Calculated properties

As measured, LiBeN2H5F4 (Pna21) has a refractive index of 1.4005 (at 1064 nm, greatest principal value) and a refractive index of 1.4054 (single crystal, at 577 nm, greatest principal value). When LiBeN2H5F4 (space group Pna21) is calculated with r2SCAN shifted to the HSE06 gap, the RI at 589 nm (along a) is 1.41, the n<sub>b</sub>(589 nm) is 1.42 and the real part of the refractive index for E ∥ c at 589 nm is 1.42.
We ran r2SCAN+rVV10 on monoclinic Ta<sub>2</sub>O<sub>5</sub>(100) on a cubic Ir(111) substrate (remark: this method missed its lab check) and found that its static ε<sub>zz</sub> of the film (z along the normal) is 28.4.